Calculated properties

Task: estimate the HSE06 result for the Zn_Ga-Vac_Ga complex in zinc-blende GaSb (remark: the host may rearrange around Zn_Ga–v_Ga(0); shallow levels aren't counted).
Answer: maximum stable charge 0 e

Task: estimate the HSE06 result for the In_Si-S_Si complex in c-Si (remark: shallow levels aren't counted).
Answer: maximum stable charge 1 e and minimum stable charge 0 e

Q: What does HSE06 give for the La_Zr-N_O complex in zircon (ZrSiO4) (remark: La_Zr–N_O(+5) may not be converged; the host may rearrange around La_Zr–N_O(+5); shallow levels aren't counted)?
A: The maximum stable charge is 5 e.

Q: What does HSE06 give for the La_Al-Vac_Al complex in corundum (Al2O3) (remark: La_Al–v_Al(+2) can rearrange into a lower defect; the host may rearrange around La_Al–v_Al(+2); La_Al–v_Al can rearrange into a lower defect; shallow levels aren't counted)?
A: The maximum stable charge is 2 e.

Task: estimate the HSE06 result for the As_Si-Cl_C complex in 4H-SiC (remark: As_Si–Cl_C(+4) may not be converged; shallow levels aren't counted).
Answer: maximum stable charge 4 e

Q: What does HSE06 give for the P_C-Sn_C complex in C in Fd-3m (remark: shallow levels aren't counted)?
A: The maximum stable charge is 1 e.

Task: estimate the HSE06 result for a vacancy of O next to a vacancy of Zr in HfZrO4 in Pc (an ordered alloy) (remark: the host may rearrange around v_O–v_Zr(+2); a lower state of v_O–v_Zr(+2) may be missing; shallow levels aren't counted).
Answer: maximum stable charge 2 e